Crystal	Space group	Functional	Result
orthorhombic AgCu7	Cmmm	r²SCAN	ε″ (interband, 3 eV) 6.5; ε″ (interband, 5 eV) 6.4
monoclinic NbTa2Se6	C2/m	r2SCAN+rVV10	colour parameter L* 70; CIELAB a* -5; CIELAB yellow-blue coordinate b* 24; colour coordinate C* (CIELAB) 24